First-principles data

PBEsol+D3(BJ)+SOC gives AgYSSe (space group R3m, No. 160) a volume of the conventional unit cell (hexagonal axes, 12 atoms) of 248.3 Å³.

DFT-PBE predicts that Co8NiB2Si4 (space group I-42m, No. 121) has a volume of the conventional unit cell of 304.5 Å³, a number of formula units Z of 2 and a volume per atom of 10.15 Å³.

DFT (r2SCAN) gives Fe2Cr3O12 (space group P21/c, No. 14) (remark: not the ground state) a volume of the conventional unit cell (68 atoms) of 969.6 Å³ and a volume per atom of 14.26 Å³.

PET-OMat-S (machine-learned potential) predicts that Fe3Co2Ni7 (space group C2) has a volume of the conventional unit cell of 263.7 Å³ and a number of atoms in the cell of 24.

DFT-PBEsol gives Co3Pd2Pt3 (space group P3m1, No. 156) a volume of the conventional unit cell (Z = 1) of 107.9 Å³.

PET-OMat-S (machine-learned potential) gives Heusler Ni2MnSn a volume of the conventional unit cell of 220.7 Å³ and a number of formula units Z of 4.

r2SCAN+rVV10 gives SnTeO5 (space group C2/c, No. 15) a volume of the conventional unit cell of 421.9 Å³ and a number of formula units Z of 4.

EAM (force field) predicts that CoNiPt2 (space group P4/mmm) has a volume of the conventional unit cell of 51.00 Å³ and a number of formula units Z of 1.